compound  space group  method  absorption of a small sphere in water (400 to 700 nm) [μm²/μm³]  absorption of a small sphere in water (700 to 1350 nm) [μm²/μm³]
Sr3Ag7In2  R-3m  r2SCAN  32  3.6
Ta6Nb5  No. 12  r2SCAN  16  4.1
Ba2AgZn4In3  No. 115  r2SCAN  20  5.5
Cu3AgZn2  C2/m  r2SCAN  27  0.63
ScTiIr2  P4/mmm  r2SCAN  12  6.0
Pd4PtAu3  No. 139  r2SCAN  18  3.9
BaMgGa2  P21/m  r2SCAN  13  4.5
Ca2Pd2Pt  No. 15  r2SCAN  19  6.5